Computed values

## rhombohedral ordered Cd₀.₆Zn₀.₄Se₀.₈Te₀.₂ in R3m, #160
Stillinger-Weber (force field) results
lowest optical phonon at the zone centre (negative if imaginary): 36.36 cm⁻¹

## MnAgGa in P63/mmc, on the lattice of MnCuGa
PET-OMat-S (machine-learned potential) results
lowest optical phonon at the zone centre (negative if imaginary): -82.80 cm⁻¹